DFT results

Task: estimate the DFT-r2SCAN result for a random alloy of SrAg1.5Rh0.5Ge2 [I4/mmm].
Answer: cell volume per atom 20.9 Å³/atom

Q: What does DFT-r2SCAN give for Nb2AuC [P-3m1]?
A: The cell volume per atom is 15.1 Å³/atom.

Task: estimate the PET-OMat-S (machine-learned potential) result for Al4GaNP4 [Imm2] (+1% uniaxial strain along [001]).
Answer: cell volume per atom 18.7 Å³/atom

Task: estimate the DFT-r2SCAN result for AgTi4Se8 [F-43m].
Answer: cell volume per atom 23.1 Å³/atom